| Formula | Space group | System | Functional | E_A − E_V [eV] | Deepest defect level measured from the nearest band edge [eV] |
|---|---|---|---|---|---|
| InNaSe2 | No. 166 | As dopant on a Se site (AsSe) | r2SCAN, against HSE06's band edges | 0.84 | 0.84 |